Calculated properties

We ran PET-OMat-S (machine-learned potential) on Al2Ga2N3As (Cm) and found that its volume of the unit cell (16 atoms) is 218.9 Å³. When La₂SCl₂ (R3̄m, no. 166) is calculated with r2SCAN+rVV10, the volume of the unit cell (hexagonal axes, Z = 3) is 417.0 Å³. We ran PBEsol on V₃Ag (Pm3̄m, no. 221) and found that its volume of the unit cell is 55.79 Å³ and its number of atoms in the cell is 4. When VAsP (C2/m, no. 12) is calculated with PBEsol, the volume of the unit cell (12 atoms) is 175.0 Å³ and the volume per atom is 14.58 Å³. When Sr₂Nb₅O₉ (P4/mmm, no. 123) is calculated with PBE, the volume of the unit cell (16 atoms) is 210.9 Å³. We ran PET-OMat-S (machine-learned potential) on HfCd₃ (I4/mmm, no. 139) and found that its volume of the unit cell is 171.4 Å³ and its number of formula units Z is 2. When Ti4NbIn3 (P4/mmm) is calculated with r2SCAN+rVV10, the volume of the unit cell is 146.6 Å³ and the number of atoms in the cell is 8. We ran rVV10 on Ba₅Ga (P4/mmm, no. 123) and found that its volume of the unit cell is 304.8 Å³ and its number of formula units Z is 1. We ran r2SCAN+rVV10 on Tl₃PmSe₃ (P2₁/m, no. 11) and found that its volume of the unit cell is 455.0 Å³ and its number of formula units Z is 2. We ran HSE06 on PdTeSe₄ (P2/m, no. 10) and found that its volume of the unit cell (Z = 1) is 141.5 Å³. When GeSn₅N₈ (Pm, no. 6) is calculated with PET-OMAD-S (machine-learned potential), the volume of the unit cell is 217.6 Å³ and the number of formula units Z is 1. When Li₂FePdO₄ (P1̄, no. 2) is calculated with r2SCAN, the volume of the unit cell is 76.08 Å³ and the number of formula units Z is 1. When (POBr₃)(P₄O₉) (R3m, no. 160) is calculated with r2SCAN+D4, the volume of the unit cell (hexagonal axes) is 999.0 Å³ and the number of atoms in the cell is 54. We ran r2SCAN+U on Ba2Ni2ClF7 (P21/m) and found that its volume of the unit cell (Z = 2) is 372.2 Å³. We ran r2SCAN on orthorhombic PdSe₂ and found that its volume of the unit cell (12 atoms) is 277.1 Å³ and its volume per atom is 23.09 Å³. When wurtzite InAs (P6₃mc, no. 186) is calculated with r2SCAN+D4, the volume of the unit cell (4 atoms) is 112.8 Å³. We ran PBEsol on GeMg₄O₅ (I4/mmm, no. 139) and found that its volume of the unit cell (Z = 2) is 205.2 Å³. When In6N2P3As (P3m1) is calculated with r2SCAN, the volume of the unit cell (12 atoms) is 270.5 Å³. We ran HSE06 on Li4Fe3AlO8 (R-3m) and found that its volume of the unit cell (hexagonal axes, Z = 3) is 423.4 Å³. We ran r2SCAN on Sr2Cu(HSeO3)2(SeO3)2 (P-1) and found that its volume of the unit cell (Z = 1) is 299.5 Å³ and its volume per atom is 14.26 Å³. We ran PBEsol on Lu₄ScGa₅ (P4/mmm, no. 123) and found that its volume of the unit cell (Z = 1) is 198.7 Å³. When NaLaHf₂O₆ (I4̄2m, no. 121) is calculated with MACE-MPA-0 (machine-learned potential), the volume of the unit cell is 269.6 Å³, the number of formula units Z is 2 and the volume per atom is 13.48 Å³. We ran MACE-MPA-0 (machine-learned potential) on LaPTe3 (P21/m) (remark: doubtful: it relaxed to a cell whose proportions differ from the given one's by over 8%) and found that its volume of the unit cell (Z = 2) is 298.9 Å³ and its volume per atom is 29.89 Å³. We ran PBEsol on AuYS₂ (P3m1, no. 156) and found that its volume of the unit cell is 93.55 Å³ and its number of formula units Z is 1. When Sr₂ZrTiO₆ (P4mm, no. 99) is calculated with PBE, the volume of the unit cell (10 atoms) is 134.8 Å³. We ran PBE on LiHTa₂O₆ (R3, no. 146) and found that its volume of the unit cell (hexagonal axes, 30 atoms) is 296.5 Å³ and its volume per atom is 9.883 Å³. We ran r2SCAN+U on Ba₂MnO₃ (Pnma, no. 62) and found that its volume of the unit cell (24 atoms) is 425.3 Å³ and its volume per atom is 17.72 Å³. We ran r2SCAN on Cs4Pd3Pt2 (P63/mmc) and found that its volume of the unit cell is 601.9 Å³, its number of formula units Z is 2 and its volume per atom is 33.44 Å³. We ran PET-OMat-S (machine-learned potential) on Zr₄Mg (C2/m, no. 12) and found that its volume of the unit cell (10 atoms) is 229.9 Å³. When A15 V3Ge (Pm-3n) is calculated with HISS, the volume of the unit cell (8 atoms) is 103.9 Å³. We ran r2SCAN+rVV10 on Na3TbY2Te6 (C2/m) and found that its volume of the unit cell is 747.1 Å³ and its number of formula units Z is 2. When SrSn₃Se₄ (Pm, no. 6) is calculated with r2SCAN, the volume of the unit cell is 229.8 Å³ and the number of atoms in the cell is 8.